Within PET-MAD-S 1.6 (machine-learned potential), trigonal InGa5As2Sb4 (P3m1) is found to have a cell volume (12 atoms) of 333.8 Å³. Within r²SCAN, Be2SiS2Cl4 (Ibam) is found to have a unit cell volume of 896.8 Å³ and a number of atoms in the cell of 36. cubic magnesium metavanadate (Fm-3m) was studied in PBE, where its cell volume (36 atoms) equals 405.4 Å³ and its volume per atom equals 11.26 Å³. Within PET-OMAD-S (machine-learned potential), cubic SiSn (Pm-3m) is found to have a volume of the unit cell of 40.95 Å³ and a number of formula units Z of 1. Within PET-OMAD-S (machine-learned potential), stannite CuZn2InSe4 is found to have a cell volume V (16 atoms) of 371.5 Å³. rocksalt aluminum arsenide was studied in r²SCAN, where its cell volume equals 146.2 Å³ and its number of formula units Z equals 4. orthorhombic Ti2Ta2Zn (Fmmm) was studied in r²SCAN, where its unit cell volume (Z = 4) equals 338.1 Å³. GaAlAs2 (P3m1) was studied in GFN1-xTB (tight binding), where its unit-cell volume equals 273.6 Å³ and its number of formula units Z equals 3. Within LDA, trigonal ReSSe (P-3m1) is found to have a unit-cell volume of 105.7 Å³ and a number of atoms in the cell of 6. Within MACE-MPA-0 (machine-learned potential), In3P2Sb (P3m1) is found to have a unit-cell volume (Z = 1) of 177.6 Å³ and a volume per atom of 29.60 Å³. Within PBEsol, monoclinic Li4MgGeO4 (C2/m) is found to have a unit-cell volume of 185.9 Å³ and a number of atoms in the cell of 20. Within PBEsol, monoclinic ordered MgTe0.5Se0.5 (Cm) is found to have a conventional cell volume of 473.1 Å³, a number of atoms in the cell of 16 and a volume per atom of 29.57 Å³. Within r²SCAN, orthorhombic MgCoNi (Amm2) is found to have a unit cell volume of 312.7 Å³, a number of atoms in the cell of 24 and a volume per atom of 13.03 Å³. Mg4ZnS4Se (R3m) was studied in r²SCAN, where its cell volume (hexagonal axes) equals 678.9 Å³, its number of formula units Z equals 3 and its volume per atom equals 22.63 Å³. Within r2SCAN+rVV10, tetragonal Ca3CdO4 (P4/nmm) is found to have a unit-cell volume of 430.4 Å³ and a number of formula units Z of 4. Within r²SCAN, orthorhombic Ba3MgTe4 (Pnma) is found to have a unit cell volume (32 atoms) of 1252 Å³. Within rev-vdW-DF2, monoclinic ordered Hf0.25Zr0.75Si (Pm) is found to have a volume of the conventional unit cell of 139.5 Å³ and a number of atoms in the cell of 8. As4Se3 (R-3m) was studied in LDA (remark: doubtful: it relaxed to a cell whose proportions differ from the given one's by over 8%), where its unit cell volume (hexagonal axes) equals 463.5 Å³ and its number of formula units Z equals 3. tetragonal MgZrPt2 (P4/mmm) was studied in r²SCAN, where its unit cell volume equals 70.00 Å³ and its number of atoms in the cell equals 4. WSi4ON6 (P-6m2) was studied in r2SCAN+rVV10, where its conventional cell volume equals 124.6 Å³ and its number of atoms in the cell equals 12. Within PBEsol, tetragonal ZrCuPb2 (P4/nmm) is found to have a cell volume (Z = 2) of 169.2 Å³. Within rVV10, ZrBrCl (R3m) is found to have a unit-cell volume (hexagonal axes, 9 atoms) of 212.5 Å³ and a volume per atom of 23.62 Å³. Within HSE06, orthorhombic Ti7GeO16 (Pmmm) is found to have a unit-cell volume of 244.3 Å³ and a number of formula units Z of 1. orthorhombic B4NAs3 (Amm2) was studied in GFN1-xTB (tight binding), where its unit cell volume (Z = 2) equals 181.5 Å³. anti-CdCl2-type caesium oxide was studied in PBEsol, where its unit-cell volume (hexagonal axes) equals 303.7 Å³, its number of atoms in the cell equals 9 and its volume per atom equals 33.74 Å³. cubic cesium hydride (Pm-3m) was studied in PET-OMAD-S (machine-learned potential), where its volume of the conventional unit cell (2 atoms) equals 51.96 Å³. tetragonal TaNbSe8 (P422) was studied in PET-OMat-S (machine-learned potential), where its cell volume equals 228.6 Å³, its number of formula units Z equals 1 and its volume per atom equals 22.86 Å³. Within SevenNet-l3i5 (machine-learned potential), monoclinic HfSi2GeO8 (Pm) is found to have a unit cell volume (Z = 1) of 173.4 Å³ and a volume per atom of 14.45 Å³. monoclinic Y2O2(O2) (C2/m) was studied in r²SCAN, where its unit cell volume equals 154.4 Å³, its number of formula units Z equals 2 and its volume per atom equals 12.87 Å³. C12H16Cl2CuN4O2 (P-1) was studied in r2SCAN+rVV10, where its cell volume V equals 355.6 Å³ and its number of atoms in the cell equals 37. Within LDA, tetragonal AgInSnSe4 (I-4) is found to have a unit cell volume (Z = 2) of 366.9 Å³ and a volume per atom of 26.20 Å³. Within PET-OMat-S (machine-learned potential), trigonal Hf5VC4 (P-3m1) is found to have a unit cell volume of 145.4 Å³ and a number of formula units Z of 1.